Simulation summary

At the the study of adsorption in HSE06+D4 (starting from r2SCAN's structures) level, the (010) facet of C4TaZr3 (Cmmm) shows an adsorption energy of hydrogen from HSE06 with the D4 dispersion correction of -0.51 eV.
According to the study of adsorption in HSE06+D4 (starting from r2SCAN's structures), the (11-24) facet of AuKTe (P63/mmc) (remark: at this coverage) has an adsorption energy of hydrogen from HSE06 with the D4 dispersion correction of 0.65 eV.
According to the study of adsorption in HSE06+D4 (starting from r2SCAN's structures), the (112) facet of Ga2PSb (P-4m2) has an adsorption energy of hydrogen from HSE06 with the D4 dispersion correction of 0.24 eV.
According to the study of adsorption in HSE06+D4 (starting from r2SCAN's structures), the (11-23) facet of NOTi3 (R3c) (remark: on one of two sides that nearly tie) has an adsorption energy of hydrogen from HSE06 with the D4 dispersion correction of -1.21 eV.
At the the study of adsorption in HSE06+D4 (starting from r2SCAN's structures) level, the (0001) facet of 1T-Li2MnO2 shows an adsorption energy of hydrogen from HSE06 with the D4 dispersion correction of 0.95 eV.
According to the study of adsorption in HSE06+D4 (starting from r2SCAN+rVV10's structures), the (001) facet of Br3CdIn (Pnma) has an adsorption energy of hydrogen from HSE06 with the D4 dispersion correction of 1.49 eV.